DFT results

compound, space group, theory, remark, result
Al2Mn3B2, #65, r²SCAN, -, net magnetic moment 0.00 μB per formula unit
In2Na2GeS6, #43, r²SCAN+rVV10, -, total magnetic moment 0.00 μB per formula unit
CaCuNiTe3, P4/nmm, r²SCAN, -, total spin moment per formula unit 0.00 μB
Nb2BrCl, P-6, r²SCAN+rVV10, the magnetic order is undecided, net moment 0.00 μB/formula unit